Computed values

crystal & symmetry & functional & remark & result \\
\hline
scandium niobium oxide ScNb$_3$O$_6$ & P6$_3$22 & DFT (r2SCAN) & - & net magnetic moment per formula unit 0.00 μB \\
calcium yttrium oxide Ca$_5$YO$_6$ & C2/m & DFT (r2SCAN) & - & net magnetic moment 0.00 μB/formula unit \\
Fe$_2$S$_3$N & Pm & HSE12s & another spin order may be lower & magnetic moment per formula unit 1.00 μB \\
CuVI$_2$F & P2/m & HSE03 & - & total spin moment 0.00 μB/formula unit \\
intermetallic Ni$_6$PdCu$_5$ & Immm & DFT (r2SCAN) & - & net moment 3.23 μB/formula unit \\
intermetallic MnFe & P4/mmm & DFT (r2SCAN) & - & magnetic moment 2.5 μB/formula unit \\
N$_3$S$_4$Cl & Fmm2 & rev-vdW-DF2 & - & magnetic moment 0.00 μB per formula unit \\
sodium cobalt oxide Na$_2$CoO$_3$ & Cmc2$_1$ & DFT (r2SCAN) & - & magnetic moment 0.00 μB/formula unit \\
ReTa$_6$La$_4$Rb$_4$SbO$_{28}$ & Cm & r²SCANh & - & net magnetic moment 0.00 μB/formula unit \\
Zn3Sb2As4 & P21 & DFT (r2SCAN) & - & net moment 0.00 μB/formula unit \\
Nb5Te4 & I4/m & DFT (LDA) & - & magnetic moment 0.00 μB/formula unit \\
Bi$_2$S$_6$O$_{21}$ & P$\bar{1}$ & DFT (r2SCAN) & - & magnetic moment per formula unit 0.00 μB \\
intermetallic Pd$_3$Hg & P6$_3$/mmc & DFT (r2SCAN) & - & net moment 0.00 μB per formula unit \\
HfVS$_3$Se & P3m1 & LDA (VWN) & another spin order may be lower & total magnetic moment 1.03 μB/formula unit \\
lithium magnesium carbide Li$_2$MgC & Fm$\bar{3}$m & r²SCAN+rVV10 & - & magnetic moment 0.00 μB per formula unit \\
Nb2As & P63/mmc & DFT-PBE & - & total spin moment per formula unit 0.00 μB \\
half-Heusler TiFeTe & - & r²SCAN+rVV10 & - & net moment 0.00 μB per formula unit \\
copper zinc indium sulfide CuZn$_2$InS$_4$ & Pmn2$_1$ & DFT (r2SCAN) & - & net magnetic moment 0.00 μB per formula unit \\
wurtz-stannite SnCdLi$_2$S$_4$ & - & hybrid DFT (HSE06) & - & total spin moment per formula unit 0.00 μB \\
mercury cadmium sulfide HgCdS$_2$ & Pna2$_1$ & hybrid DFT (HSE06) & - & total spin moment 0.00 μB per formula unit \\
ZrKCs$_2$SF$_5$ & I4mm & DFT (r2SCAN) & - & magnetic moment per formula unit 0.00 μB \\
Al$_2$Ag$_2$TeSe$_3$ & C2 & r²SCAN+rVV10 & - & net magnetic moment 0.00 μB/formula unit \\
YMn6NiO12 & C2/m, #12 & DFT (r2SCAN) & another spin order may be lower & magnetic moment per formula unit 25.0 μB \\
CaSnO3 & R-3 & DFT-PBE & - & magnetic moment per formula unit 0.00 μB \\